Computed values

beta-chromium phosphate by HSE06 hybrid DFT -> phonon mean free path at which the normalized cumulative κL reaches 0.5 (BTE with HSE06, T = 300 K) 70.3 nm, four-phonon scattering fraction for heat-carrying phonons at 300 K (BTE, HSE06) 2.8 %
magnesium nickel oxide Mg7NiO8 in P4/mmm by r²SCAN+U -> centroid of the Mg-projected phonon DOS 351 cm⁻¹, centroid of the Ni-projected phonon DOS 232 cm⁻¹, centroid of the O-projected phonon DOS 448 cm⁻¹
thallium strontium chromium fluoride TlSrCrF6 in Imma by r²SCAN+U shifted to the HSE06 gap -> photon energy at which the direct absorption coefficient reaches 1 μm⁻¹ 5.15 eV, calculated blueshift of the absorption onset from the bandgap 0.74 eV, photon energy at which the direct absorption coefficient reaches 10 μm⁻¹ 7.29 eV, absorption coefficient at 589 nm from direct transitions 0.00 per μm, ideal PCE at 0.5 μm absorber thickness (direct transitions only) 0.0 %
TiCs2OF4 in Cmcm by r2SCAN meta-GGA -> Cs 5p orbital occupancy per atom 5.9, occupied Cs 5p band center relative to the valence band maximum -5.36 eV, Ti 3d orbital occupancy per atom 2.0, occupied Ti 3d band center relative to the valence band maximum -2.14 eV, O 2p orbital occupancy per atom 4.8, occupied O 2p band center relative to the valence band maximum -0.41 eV
Cd2Sn4Zn2O7N in Cm, middle pair by MACE-MPA-0+D3(BJ) (machine-learned potential) -> pair interaction energy (negative = attractive) -0.116 eV
Er3O2F5 in Pnma, T = 600 K by r2SCAN meta-GGA -> third-order anharmonic force in classically sampled thermal configurations as a percent of the harmonic force 21, percentage contribution of four-phonon processes to the scattering of heat-carrying phonons 25, tunnelling contribution as a percentage of thermal conductivity 41
zirconium disulfide (ZrS2) in P63mc, biaxially strained by -1% in the (0001) plane by HSE06+D3 (remark: doubtful: differences from other cells or methods may come from unequal k-meshes, smearings or other settings) -> electron effective mass 0.68 m₀
YRb2SbTe4 in P2/m by PET-OMat-S (machine-learned potential) -> average volume per atom 38.3 Å3/atom
Ga2BaO3S(100) surface in Imm2, top layer Ga2S, then 2 O, from the bulk band edges by r2SCAN meta-GGA -> surface IP 6.77 eV
Sr2Eu2SnF10 in I4/mmm, 119Sn Mössbauer spectrum by r2SCAN meta-GGA -> isomer shift (IS) at the Sn site relative to CaSnO3 or SnO2 4.62 mm/s, ΔEQ(Sn) 0.31 mm/s, main component Vzz of the EFG tensor at Sn -3.72 ×10²¹ V/m², tin electric field gradient (EFG) asymmetry parameter 0.00
Ta-Mn-Fe compound TaMn2Fe6 in Cmc21, (110) surface by r2SCAN meta-GGA -> γ_surf 2.30 J/m2
C11H12ClNO4S in P-1 by r²SCAN+rVV10 -> modulus of the sulfur nuclear quadrupole coupling e²Qq/h 8.80 MHz, frequency of the uppermost S NQR line 4.52 MHz, main component Vzz of the EFG tensor at Cl 35.0 ×10²¹ V/m², chlorine electric field gradient (EFG) asymmetry parameter 0.13, modulus of the chlorine nuclear quadrupole coupling e²Qq/h 69.1 MHz, frequency of the uppermost Cl NQR line 34.7 MHz
CdTiN2 in Pna21, gap: HSE06, wavelength: 248, period: 100, width: 30, height: 150 by an index that was given by hand (remark: a lower bound, with an index that was given by hand) -> wire-grid polarizer extinction ratio at 248 nm 66.1 dB
BaSeS2 in P-421m by r2SCAN meta-GGA -> ordinary refractive index 2.531, refractive index for polarisation parallel to the c-axis 2.466
C14H4N2O8Pb2 in C2/c by r²SCAN+rVV10 -> average volume per atom 11.7 Å3/atom
zirconium palladium germanide Zr2PdGe2 in P4/mbm by r2SCAN meta-GGA -> bare intraband plasma frequency ħω_p 2.51 eV, smallest eigenvalue of the unscreened plasma frequency tensor 2.46 eV, lowest bulk plasmon energy 17.28 eV, αs (opaque sample) 49 %, luminous transmittance of a 10 nm thick film 27 %, width of the hyperbolic region 0.00 eV